Calculated properties

BaHN (I4mm) by HSE06 -> computed band gap 2.7 eV